Computed values

- IrRh2MgC [P4/mmm]: r²SCAN (remark: metallic, and in good metals electrons carry most of the heat) Pugh's ratio B/G 2.12, longitudinal wave velocity 5.89 km s⁻¹, vt 3.17 km s⁻¹, mean acoustic wave velocity 3.54 km s⁻¹, ΘD 445 K, minimum lattice thermal conductivity 1.2 W m⁻¹ K⁻¹
- IrCo3Sc2 [R-3m], (10-11)-oriented surface, Co-terminated, with Sc beneath: r²SCAN WF 3.5 eV
- NiPt6Fe [P4/mmm], biaxially strained by -2% in the (001) plane: SCAN+rVV10 density of states within about 0.2 eV of the Fermi energy 0.790 states/eV per atom, maximum site-projected spin moment 3.473 Bohr magnetons
- BiSnAu [R-3m]: r²SCAN density of states within about 0.2 eV of the Fermi energy 0.351 states/eV per atom